First-principles data

According to r2SCAN+rVV10, CsMnSbSe3 in Cmc21 has a unit cell volume (24 atoms) of 734.4 Å³.
At the HSE12s level, Cd$_{2}$Hg$_{4}$S$_{3}$Se$_{3}$ in P3m1, no. 156 shows a unit cell volume of 329.0 Å³ and a number of atoms in the cell of 12.
According to r2SCAN+D3(BJ), potassium carbodiimide in C2/m, no. 12 has a unit cell volume of 175.3 Å³ and a number of formula units Z of 2.
At the r2SCAN+rVV10 level, GeMoAs$_{23}$Te$_{24}$Se$_{23}$ in P1, no. 1 shows a unit cell volume (72 atoms) of 2091 Å³.